Simulation summary

r²SCAN+rVV10 predicts that C9H21Bi (Pc, no. 7) has a cell volume V (62 atoms) of 535.7 Å³ and a volume per atom of 8.640 Å³.

HSE06+D3 gives Sn2OS (P4/nmm, no. 129) a cell volume V (8 atoms) of 165.4 Å³.

PET-OMat-S (machine-learned potential) predicts that Mn2Co4GeSb (R-3m, no. 166) has a cell volume V (hexagonal axes, 24 atoms) of 304.6 Å³ and a volume per atom of 12.69 Å³.

rVV10 predicts that InGaSb2 (P3m1, no. 156) has a cell volume V (4 atoms) of 134.3 Å³.

MACE-MPA-0+D3(BJ) (machine-learned potential) gives Ca6Se5 (C2/m, no. 12) a cell volume V (22 atoms) of 595.1 Å³.

AM05 predicts that Cu2SiSeTe2 (Cmc21, no. 36) has a cell volume V of 586.4 Å³ and a number of atoms in the cell of 24.

DFT-r2SCAN predicts that NiPdSi (P-62m, no. 189) has a cell volume V (9 atoms) of 111.9 Å³.

DFT (LDA) gives Mg5CdTeS2Se3 (Pmm2, no. 25) a cell volume V (Z = 1) of 246.1 Å³.

DFT (LDA) predicts that MgCdSeTe (P3m1, no. 156) has a cell volume V (4 atoms) of 120.0 Å³.

DFT-r2SCAN predicts that SrPd2Si2 (I4/mmm, no. 139) has a cell volume V (Z = 2) of 185.7 Å³ and a volume per atom of 18.57 Å³.

r²SCAN+U gives Sr3Mn2Re2O12 (P21, no. 4) a cell volume V of 505.4 Å³ and a number of atoms in the cell of 38.

DFT-PBEsol gives Mn2SbAs (P-6m2, no. 187) a cell volume V (4 atoms) of 67.49 Å³.